Computed values

r2SCAN predicts that Sr2GeO4 (Fddd) has a bulk over shear modulus of 2.78, a longitudinal sound speed of 5.27 km/s, a transverse sound speed of 2.60 km/s, a mean sound speed of 2.92 km/s, a Debye temperature of 344 K and a minimum lattice thermal conductivity of 0.92 W/(m K).

r2SCAN predicts that Mg4Au5Sn (P4/mmm) (remark: metallic, and in good metals electrons carry most of the heat) has a bulk over shear modulus of 4.65, a longitudinal sound speed of 3.25 km/s, a transverse sound speed of 1.33 km/s, a mean sound speed of 1.51 km/s, a Debye temperature of 170 K and a minimum lattice thermal conductivity of 0.47 W/(m K).

r2SCAN predicts that ZnCuTi (P-6m2) (remark: metallic, and in good metals electrons carry most of the heat) has a bulk over shear modulus of 2.77, a longitudinal sound speed of 5.19 km/s, a transverse sound speed of 2.56 km/s, a mean sound speed of 2.87 km/s, a Debye temperature of 357 K and a minimum lattice thermal conductivity of 1.0 W/(m K).

r2SCAN predicts that In2Pt9Fe (P4/mmm) (remark: metallic, and in good metals electrons carry most of the heat) has a bulk over shear modulus of 3.10, a longitudinal sound speed of 4.25 km/s, a transverse sound speed of 2.02 km/s, a mean sound speed of 2.27 km/s, a Debye temperature of 270 K and a minimum lattice thermal conductivity of 0.74 W/(m K).

r2SCAN predicts that quaternary Heusler SnCoFeTi (remark: metallic, and in good metals electrons carry most of the heat) has a bulk over shear modulus of 1.63, a longitudinal sound speed of 5.76 km/s, a transverse sound speed of 3.35 km/s, a mean sound speed of 3.71 km/s, a Debye temperature of 458 K and a minimum lattice thermal conductivity of 1.2 W/(m K).

r2SCAN gives SrAlF5 (P21/c) a bulk over shear modulus of 2.02, a longitudinal sound speed of 5.50 km/s, a transverse sound speed of 3.01 km/s, a mean sound speed of 3.35 km/s, a Debye temperature of 429 K and a minimum lattice thermal conductivity of 1.2 W/(m K).

r2SCAN gives Ga3CuIr (C2/m) (remark: metallic, and in good metals electrons carry most of the heat) a bulk over shear modulus of 2.48, a longitudinal sound speed of 4.49 km/s, a transverse sound speed of 2.30 km/s, a mean sound speed of 2.58 km/s, a Debye temperature of 308 K and a minimum lattice thermal conductivity of 0.82 W/(m K).

r2SCAN gives ZnIrCoNb (F-43m) (remark: metallic, and in good metals electrons carry most of the heat) a bulk over shear modulus of 2.85, a longitudinal sound speed of 5.16 km/s, a transverse sound speed of 2.52 km/s, a mean sound speed of 2.83 km/s, a Debye temperature of 348 K and a minimum lattice thermal conductivity of 0.97 W/(m K).

r2SCAN predicts that AgNaF6 (R-3) has a bulk over shear modulus of 1.95, a longitudinal sound speed of 2.94 km/s, a transverse sound speed of 1.62 km/s, a mean sound speed of 1.81 km/s, a Debye temperature of 224 K and a minimum lattice thermal conductivity of 0.60 W/(m K).

r2SCAN predicts that Y7Fe4C9 (C2/m) (remark: metallic, and in good metals electrons carry most of the heat) has a bulk over shear modulus of 1.84, a longitudinal sound speed of 6.16 km/s, a transverse sound speed of 3.46 km/s, a mean sound speed of 3.85 km/s, a Debye temperature of 465 K and a minimum lattice thermal conductivity of 1.2 W/(m K).

r2SCAN predicts that MgPd4Ga3 (R3) (remark: metallic, and in good metals electrons carry most of the heat) has a bulk over shear modulus of 3.50, a longitudinal sound speed of 4.56 km/s, a transverse sound speed of 2.08 km/s, a mean sound speed of 2.34 km/s, a Debye temperature of 283 K and a minimum lattice thermal conductivity of 0.80 W/(m K).

r2SCAN predicts that YGaSi (P3m1) (remark: metallic, and in good metals electrons carry most of the heat) has a bulk over shear modulus of 1.59, a longitudinal sound speed of 5.21 km/s, a transverse sound speed of 3.05 km/s, a mean sound speed of 3.38 km/s, a Debye temperature of 372 K and a minimum lattice thermal conductivity of 0.86 W/(m K).

r2SCAN+rVV10 gives Tl3OBr (P6_3/mmc) a bulk over shear modulus of 2.29, a longitudinal sound speed of 2.28 km/s, a transverse sound speed of 1.20 km/s, a mean sound speed of 1.34 km/s, a Debye temperature of 134 K and a minimum lattice thermal conductivity of 0.29 W/(m K).

r2SCAN+rVV10 predicts that Ni(IO3)2·4H2O (P2_1/c) has a bulk over shear modulus of 1.65, a longitudinal sound speed of 3.64 km/s, a transverse sound speed of 2.11 km/s, a mean sound speed of 2.34 km/s, a Debye temperature of 322 K and a minimum lattice thermal conductivity of 0.93 W/(m K).

r2SCAN predicts that InAgSc2 (P4/mmm) (remark: metallic, and in good metals electrons carry most of the heat) has a bulk over shear modulus of 2.28, a longitudinal sound speed of 4.57 km/s, a transverse sound speed of 2.41 km/s, a mean sound speed of 2.69 km/s, a Debye temperature of 289 K and a minimum lattice thermal conductivity of 0.68 W/(m K).

r2SCAN gives LaVS3 (Pnma) a bulk over shear modulus of 1.70, a longitudinal sound speed of 5.80 km/s, a transverse sound speed of 3.33 km/s, a mean sound speed of 3.70 km/s, a Debye temperature of 406 K and a minimum lattice thermal conductivity of 0.94 W/(m K).

r2SCAN predicts that AuBa4 (Pm-3m) (remark: metallic, and in good metals electrons carry most of the heat) has a bulk over shear modulus of 1.87, a longitudinal sound speed of 2.40 km/s, a transverse sound speed of 1.34 km/s, a mean sound speed of 1.49 km/s, a Debye temperature of 116 K and a minimum lattice thermal conductivity of 0.19 W/(m K).

r2SCAN predicts that BaMg2Zn (Cmcm) (remark: metallic, and in good metals electrons carry most of the heat) has a bulk over shear modulus of 1.63, a longitudinal sound speed of 3.69 km/s, a transverse sound speed of 2.14 km/s, a mean sound speed of 2.38 km/s, a Debye temperature of 229 K and a minimum lattice thermal conductivity of 0.46 W/(m K).

r2SCAN gives FeB2 (Pnma) a bulk over shear modulus of 1.28, a longitudinal sound speed of 10.5 km/s, a transverse sound speed of 6.49 km/s, a mean sound speed of 7.16 km/s, a Debye temperature of 1110 K and a minimum lattice thermal conductivity of 3.5 W/(m K).

r2SCAN predicts that Pd3Y7 (P6_3mc) (remark: metallic, and in good metals electrons carry most of the heat) has a bulk over shear modulus of 3.06, a longitudinal sound speed of 3.80 km/s, a transverse sound speed of 1.81 km/s, a mean sound speed of 2.04 km/s, a Debye temperature of 202 K and a minimum lattice thermal conductivity of 0.46 W/(m K).

r2SCAN+rVV10 predicts that CrVSe4 (P-6m2) has a bulk over shear modulus of 1.71, a longitudinal sound speed of 3.56 km/s, a transverse sound speed of 2.04 km/s, a mean sound speed of 2.27 km/s, a Debye temperature of 247 K and a minimum lattice thermal conductivity of 0.57 W/(m K).

r2SCAN+rVV10 gives CsYbTe4 (P4/nbm) (remark: metallic, and in good metals electrons carry most of the heat) a bulk over shear modulus of 1.66, a longitudinal sound speed of 2.92 km/s, a transverse sound speed of 1.69 km/s, a mean sound speed of 1.87 km/s, a Debye temperature of 168 K and a minimum lattice thermal conductivity of 0.32 W/(m K).

r2SCAN gives MgS2 (Pa-3) a bulk over shear modulus of 1.58, a longitudinal sound speed of 6.89 km/s, a transverse sound speed of 4.04 km/s, a mean sound speed of 4.48 km/s, a Debye temperature of 500 K and a minimum lattice thermal conductivity of 1.2 W/(m K).

r2SCAN gives La4O4Se3 (Amm2) a bulk over shear modulus of 2.58, a longitudinal sound speed of 4.49 km/s, a transverse sound speed of 2.27 km/s, a mean sound speed of 2.55 km/s, a Debye temperature of 274 K and a minimum lattice thermal conductivity of 0.66 W/(m K).